First-principles data

When tetragonal FeVSbO6 (P4_2nm, tetragonal) is calculated with r²SCAN+U, the electron DOS mass m_de is 13 m₀, the effective DOS N_c (T = 300 K) is 1.1e+21 cm^-3, the separation between the lowest conduction band and the next one of the same spin is 0.00 eV, the hole effective mass m_p* is 8.6 m₀, the hole density-of-states effective mass is 12 m₀ and the 300 K effective density of valence-band states N_V is 1.1e+21 cm^-3. When monoclinic C8H7Br2NO (P2_1/c, monoclinic) is calculated with r²SCAN+rVV10, the electron DOS mass m_de is 12 m₀, the effective DOS N_c (T = 300 K) is 1.1e+21 cm^-3, the gap to the next-higher conduction band is 0.00 eV, the hole effective mass m_p* is 2.5 m₀, the hole density-of-states effective mass is 2.8 m₀ and the 300 K effective density of valence-band states N_V is 1.2e+20 cm^-3. When monoclinic LiInMo2O8 (C2/c, monoclinic) is calculated with r2SCAN, the electron DOS mass m_de is 8.2 m₀, the effective DOS N_c (T = 300 K) is 5.9e+20 cm^-3, the gap to the next-higher conduction band is 0.06 eV, the hole effective mass m_p* is 4.0 m₀, the hole density-of-states effective mass is 5.7 m₀ and the 300 K effective density of valence-band states N_V is 3.4e+20 cm^-3. We ran r2SCAN on rhombohedral Ag3AuSe2 (R32, rhombohedral) and found that its electron DOS mass m_de is 0.29 m₀, its effective DOS N_c (T = 300 K) is 4e+18 cm^-3, its gap to the next-higher conduction band is 1.11 eV, its hole effective mass m_p* is 0.93 m₀, its hole density-of-states effective mass is 1.7 m₀ and its 300 K effective density of valence-band states N_V is 5.8e+19 cm^-3. When BaSrGdNbO6 (P-1) is calculated with r2SCAN, the electron DOS mass m_de is 0.81 m₀, the effective DOS N_c (T = 300 K) is 1.8e+19 cm^-3, the separation between the lowest conduction band and the next one of the same spin is 0.05 eV, the E_CBM(opposite spin) − E_CBM is 0.16 eV, the hole effective mass m_p* is 2.6 m₀ and the hole density-of-states effective mass is 2.5 m₀. We ran r2SCAN on monoclinic Ra2Cu2NpS5 (C2/m, monoclinic) and found that its electron DOS mass m_de is 7.7 m₀, its effective DOS N_c (T = 300 K) is 5.4e+20 cm^-3, its separation between the lowest conduction band and the next one of the same spin is 0.01 eV, its hole effective mass m_p* is 1.3 m₀, its hole density-of-states effective mass is 1.7 m₀ and its 300 K effective density of valence-band states N_V is 5.6e+19 cm^-3. We ran r²SCAN+rVV10 on trigonal Na2ThAs2 (P-3m1, trigonal) and found that its electron DOS mass m_de is 2.5 m₀, its effective DOS N_c (T = 300 K) is 9.9e+19 cm^-3, its gap to the next-higher conduction band is 0.70 eV, its hole effective mass m_p* is 1.0 m₀, its hole density-of-states effective mass is 5.5 m₀ and its 300 K effective density of valence-band states N_V is 3.2e+20 cm^-3. We ran r2SCAN on monoclinic EuScSi2O7 (C2, monoclinic) and found that its electron DOS mass m_de is 10 m₀, its effective DOS N_c (T = 300 K) is 8.1e+20 cm^-3, its separation between the lowest conduction band and the next one of the same spin is 4.27 eV, its E_CBM(opposite spin) − E_CBM is 3.85 eV, its hole effective mass m_p* is 5.3 m₀ and its hole density-of-states effective mass is 5.3 m₀. We ran r2SCAN on rhombohedral LaAcH6 (R-3m, rhombohedral) and found that its electron DOS mass m_de is 1.4 m₀, its effective DOS N_c (T = 300 K) is 4.3e+19 cm^-3, its gap to the next-higher conduction band is 0.00 eV, its hole effective mass m_p* is 0.30 m₀, its hole density-of-states effective mass is 0.30 m₀ and its 300 K effective density of valence-band states N_V is 4.1e+18 cm^-3. We ran r2SCAN on tetragonal Na7O2Br3 (I4/mmm, tetragonal) and found that its electron DOS mass m_de is 0.34 m₀, its effective DOS N_c (T = 300 K) is 5e+18 cm^-3, its gap to the next-higher conduction band is 1.32 eV, its hole effective mass m_p* is 6.3 m₀, its hole density-of-states effective mass is 9.0 m₀ and its 300 K effective density of valence-band states N_V is 6.7e+20 cm^-3. When orthorhombic Li2ScReN4 (I2_12_12_1, orthorhombic) is calculated with r2SCAN, the electron DOS mass m_de is 2.0 m₀, the effective DOS N_c (T = 300 K) is 7.2e+19 cm^-3, the gap to the next-higher conduction band is 0.08 eV, the hole effective mass m_p* is 1.8 m₀, the hole density-of-states effective mass is 1.7 m₀ and the 300 K effective density of valence-band states N_V is 5.5e+19 cm^-3. When monoclinic Sr2GeP2 (P2_1/c, monoclinic) is calculated with r²SCAN+rVV10, the electron DOS mass m_de is 1.5 m₀, the effective DOS N_c (T = 300 K) is 4.4e+19 cm^-3, the gap to the next-higher conduction band is 0.15 eV, the hole effective mass m_p* is 1.2 m₀, the hole density-of-states effective mass is 1.8 m₀ and the 300 K effective density of valence-band states N_V is 6e+19 cm^-3. We ran r²SCAN+rVV10 on triclinic C4H5N3S (P-1, triclinic) and found that its electron DOS mass m_de is 3.1 m₀, its effective DOS N_c (T = 300 K) is 1.3e+20 cm^-3, its gap to the next-higher conduction band is 0.23 eV, its hole effective mass m_p* is 5.5 m₀, its hole density-of-states effective mass is 9.1 m₀ and its 300 K effective density of valence-band states N_V is 6.9e+20 cm^-3. We ran r²SCAN+rVV10 on monoclinic CsHf2Br9 (P2/c, monoclinic) and found that its electron DOS mass m_de is 3.7 m₀, its effective DOS N_c (T = 300 K) is 1.8e+20 cm^-3, its gap to the next-higher conduction band is 0.02 eV, its hole effective mass m_p* is 4.3 m₀, its hole density-of-states effective mass is 5.1 m₀ and its 300 K effective density of valence-band states N_V is 2.9e+20 cm^-3. When Fe2InSnO6 (P1) is calculated with r²SCAN+U, the electron DOS mass m_de is 0.22 m₀, the effective DOS N_c (T = 300 K) is 2.6e+18 cm^-3, the separation between the lowest conduction band and the next one of the same spin is 0.26 eV, the E_CBM(opposite spin) − E_CBM is 0.06 eV, the hole effective mass m_p* is 25 m₀ and the hole density-of-states effective mass is 14 m₀. When tetragonal CsNa2CuO2 (I4/mmm, tetragonal) is calculated with r2SCAN, the electron DOS mass m_de is 1.0 m₀, the effective DOS N_c (T = 300 K) is 2.7e+19 cm^-3, the gap to the next-higher conduction band is 0.80 eV, the hole effective mass m_p* is 3.5 m₀, the hole density-of-states effective mass is 13 m₀ and the 300 K effective density of valence-band states N_V is 1.2e+21 cm^-3. When rhombohedral Na2HfTeO6 (R-3, rhombohedral) is calculated with r2SCAN, the electron DOS mass m_de is 1.1 m₀, the effective DOS N_c (T = 300 K) is 2.9e+19 cm^-3, the gap to the next-higher conduction band is 2.58 eV, the hole effective mass m_p* is 3.4 m₀, the hole density-of-states effective mass is 6.4 m₀ and the 300 K effective density of valence-band states N_V is 4e+20 cm^-3. When tetragonal HfTi2Ni4Sb4 (I-42m, tetragonal) is calculated with r2SCAN, the electron DOS mass m_de is 2.8 m₀, the effective DOS N_c (T = 300 K) is 1.2e+20 cm^-3, the gap to the next-higher conduction band is 0.00 eV, the hole effective mass m_p* is 1.1 m₀, the hole density-of-states effective mass is 4.3 m₀ and the 300 K effective density of valence-band states N_V is 2.2e+20 cm^-3. We ran r2SCAN on tetragonal Cs3NiH5 (P4/mbm, tetragonal) and found that its electron DOS mass m_de is 1.5 m₀, its effective DOS N_c (T = 300 K) is 4.7e+19 cm^-3, its gap to the next-higher conduction band is 0.00 eV, its hole effective mass m_p* is 12 m₀, its hole density-of-states effective mass is 12 m₀ and its 300 K effective density of valence-band states N_V is 1e+21 cm^-3. When Nb4SiSe8 (R3m) is calculated with r2SCAN, the electron DOS mass m_de is 1.8 m₀, the effective DOS N_c (T = 300 K) is 6e+19 cm^-3, the separation between the lowest conduction band and the next one of the same spin is 0.31 eV, the hole effective mass m_p* is 5.1 m₀, the hole density-of-states effective mass is 8.2 m₀ and the 300 K effective density of valence-band states N_V is 5.8e+20 cm^-3. We ran r2SCAN on Ca2CeHfAs4 (P2/m) and found that its electron DOS mass m_de is 1.1 m₀, its effective DOS N_c (T = 300 K) is 2.8e+19 cm^-3, its gap to the next-higher conduction band is 0.00 eV, its hole effective mass m_p* is 0.68 m₀, its hole density-of-states effective mass is 0.96 m₀ and its 300 K effective density of valence-band states N_V is 2.4e+19 cm^-3. When trigonal RbNaThCl6 (P-31c, trigonal) is calculated with r²SCAN+rVV10, the electron DOS mass m_de is 37 m₀, the effective DOS N_c (T = 300 K) is 5.6e+21 cm^-3, the gap to the next-higher conduction band is 0.00 eV, the hole effective mass m_p* is 21 m₀, the hole density-of-states effective mass is 25 m₀ and the 300 K effective density of valence-band states N_V is 3.2e+21 cm^-3. When Tl3Pr2PmS6 (C2/m) is calculated with r²SCAN+rVV10, the electron DOS mass m_de is 2.9 m₀, the effective DOS N_c (T = 300 K) is 1.2e+20 cm^-3, the gap to the next-higher conduction band is 0.22 eV, the hole effective mass m_p* is 0.36 m₀, the hole density-of-states effective mass is 0.37 m₀ and the 300 K effective density of valence-band states N_V is 5.6e+18 cm^-3. We ran r²SCAN+U on triclinic Co(VO)2(PO4)2·4H2O (P-1, triclinic) and found that its electron DOS mass m_de is 16 m₀, its effective DOS N_c (T = 300 K) is 1.6e+21 cm^-3, its separation between the lowest conduction band and the next one of the same spin is 0.00 eV, its hole effective mass m_p* is 34 m₀, its hole density-of-states effective mass is 16 m₀ and its 300 K effective density of valence-band states N_V is 1.6e+21 cm^-3. When Li3Tl2RhO6 (C2/m) is calculated with r2SCAN, the electron DOS mass m_de is 0.85 m₀, the effective DOS N_c (T = 300 K) is 2e+19 cm^-3, the gap to the next-higher conduction band is 1.87 eV, the hole effective mass m_p* is 3.2 m₀, the hole density-of-states effective mass is 6.0 m₀ and the 300 K effective density of valence-band states N_V is 3.6e+20 cm^-3. We ran r2SCAN on monoclinic TlSrF5 (C2/c, monoclinic) and found that its electron DOS mass m_de is 0.60 m₀, its effective DOS N_c (T = 300 K) is 1.2e+19 cm^-3, its gap to the next-higher conduction band is 1.48 eV, its hole effective mass m_p* is 6.9 m₀, its hole density-of-states effective mass is 8.1 m₀ and its 300 K effective density of valence-band states N_V is 5.8e+20 cm^-3. When tetragonal CrSnGeO6 (P4_2nm, tetragonal) is calculated with r²SCAN+U, the electron DOS mass m_de is 7.3 m₀, the effective DOS N_c (T = 300 K) is 4.9e+20 cm^-3, the separation between the lowest conduction band and the next one of the same spin is 0.00 eV, the E_CBM(opposite spin) − E_CBM is 1.87 eV, the hole effective mass m_p* is 2.7 m₀ and the hole density-of-states effective mass is 2.4 m₀. We ran r²SCAN+rVV10 on C13H8Cl2N6O2 (P-1) and found that its electron DOS mass m_de is 7.3 m₀, its effective DOS N_c (T = 300 K) is 5e+20 cm^-3, its gap to the next-higher conduction band is 0.03 eV, its hole effective mass m_p* is 27 m₀, its hole density-of-states effective mass is 12 m₀ and its 300 K effective density of valence-band states N_V is 1.1e+21 cm^-3. We ran r2SCAN on ZrAsO4 (Cm) and found that its electron DOS mass m_de is 2.3 m₀, its effective DOS N_c (T = 300 K) is 8.5e+19 cm^-3, its gap to the next-higher conduction band is 0.44 eV, its hole effective mass m_p* is 3.9 m₀, its hole density-of-states effective mass is 6.9 m₀ and its 300 K effective density of valence-band states N_V is 4.5e+20 cm^-3. We ran r²SCAN+U on monoclinic SrFeBP2O8(OH)2 (C2/c, monoclinic) and found that its electron DOS mass m_de is 34 m₀, its effective DOS N_c (T = 300 K) is 5e+21 cm^-3, its separation between the lowest conduction band and the next one of the same spin is 0.04 eV, its hole effective mass m_p* is 6.6 m₀, its hole density-of-states effective mass is 8.5 m₀ and its 300 K effective density of valence-band states N_V is 6.2e+20 cm^-3. We ran r²SCAN+rVV10 on triclinic C15H26Br2N2Zn (P1, triclinic) and found that its electron DOS mass m_de is 2.2 m₀, its effective DOS N_c (T = 300 K) is 8.1e+19 cm^-3, its gap to the next-higher conduction band is 0.76 eV, its hole effective mass m_p* is 4.7 m₀, its hole density-of-states effective mass is 5.5 m₀ and its 300 K effective density of valence-band states N_V is 3.2e+20 cm^-3. When monoclinic K3Pa2PuSe6 (C2/m, monoclinic) is calculated with r²SCAN+rVV10, the electron DOS mass m_de is 9.6 m₀, the effective DOS N_c (T = 300 K) is 7.5e+20 cm^-3, the separation between the lowest conduction band and the next one of the same spin is 0.00 eV, the hole effective mass m_p* is 2.9 m₀, the hole density-of-states effective mass is 6.0 m₀ and the 300 K effective density of valence-band states N_V is 3.7e+20 cm^-3.